Simulation summary

cubic LaRhZn4 intermetallic (space group F-43m, No. 216) by r2SCAN shifted to the HSE06 gap → linear absorption coefficient (direct transitions, 589 nm) 100 per μm, ideal PCE at 0.5 μm absorber thickness (direct transitions only) 12.5 %
cubic CrAsTe (space group P2_13, No. 198) by r2SCAN shifted to the HSE06 gap → linear absorption coefficient (direct transitions, 589 nm) 26 per μm, ideal PCE at 0.5 μm absorber thickness (direct transitions only) 22.1 %